We ran r2SCAN meta-GGA on Pd₁₂ZnAl₃ (space group No. 123) and found that its L* (CIELAB colour) is 85, its CIELAB a* is -3, its CIELAB b* is 3 and its CIE 1976 a,b chroma is 5.

We ran r2SCAN meta-GGA on Er₆Zn₂₃Ge (space group No. 225) and found that its L* (CIELAB colour) is 81, its CIELAB a* is 0.00, its CIELAB b* is 4 and its CIE 1976 a,b chroma is 4.

We ran r2SCAN meta-GGA on La₄Ni₃Rh (space group No. 25) and found that its L* (CIELAB colour) is 80, its CIELAB a* is -1, its CIELAB b* is 3 and its CIE 1976 a,b chroma is 3.

We ran r2SCAN meta-GGA on Ca3PdAl3Si2 (space group P-62m) and found that its L* (CIELAB colour) is 78, its CIELAB a* is -3, its CIELAB b* is 4 and its CIE 1976 a,b chroma is 5.

When ScPdZn₂ (space group No. 225) is calculated with r2SCAN meta-GGA, the L* (CIELAB colour) is 77, the CIELAB a* is 7, the CIELAB b* is 17 and the CIE 1976 a,b chroma is 18.

When ScRh₂In (space group No. 123) is calculated with r2SCAN meta-GGA, the L* (CIELAB colour) is 78, the CIELAB a* is -2, the CIELAB b* is 1 and the CIE 1976 a,b chroma is 2.

When Sc₃S₂ (space group No. 167) is calculated with r2SCAN meta-GGA, the L* (CIELAB colour) is 71, the CIELAB a* is 0.00, the CIELAB b* is 3 and the CIE 1976 a,b chroma is 3.

When Sr₄Pt₂Ag (space group No. 166) is calculated with r2SCAN meta-GGA, the L* (CIELAB colour) is 77, the CIELAB a* is -4, the CIELAB b* is 13 and the CIE 1976 a,b chroma is 13.

We ran r2SCAN meta-GGA on Th₂Al₇ (space group No. 55) and found that its L* (CIELAB colour) is 88, its CIELAB a* is 0.00, its CIELAB b* is 1 and its CIE 1976 a,b chroma is 1.

We ran r2SCAN meta-GGA on Sr₂NiAgSn₄ (space group No. 38) and found that its L* (CIELAB colour) is 72, its CIELAB a* is 0.00, its CIELAB b* is -3 and its CIE 1976 a,b chroma is 3.

When TbNi₄Au (space group No. 216) is calculated with r2SCAN meta-GGA, the L* (CIELAB colour) is 84, the CIELAB a* is -2, the CIELAB b* is 7 and the CIE 1976 a,b chroma is 8.

We ran r2SCAN meta-GGA on TaNiPt (space group No. 40) and found that its L* (CIELAB colour) is 77, its CIELAB a* is 0.00, its CIELAB b* is -3 and its CIE 1976 a,b chroma is 3.

We ran r2SCAN meta-GGA on Ta₃Nb₂B₆ (space group No. 65) and found that its L* (CIELAB colour) is 77, its CIELAB a* is 0.00, its CIELAB b* is 5 and its CIE 1976 a,b chroma is 5.

We ran r2SCAN meta-GGA on Sr₂Rh₃Sb (space group No. 194) and found that its L* (CIELAB colour) is 79, its CIELAB a* is -7, its CIELAB b* is 7 and its CIE 1976 a,b chroma is 9.

When YSc3Zn4 (space group P4/mmm) is calculated with r2SCAN meta-GGA, the L* (CIELAB colour) is 75, the CIELAB a* is 2, the CIELAB b* is 2 and the CIE 1976 a,b chroma is 3.

We ran r2SCAN meta-GGA on Cu3Au-type ZrIr₃ and found that its L* (CIELAB colour) is 75, its CIELAB a* is 6, its CIELAB b* is -4 and its CIE 1976 a,b chroma is 7.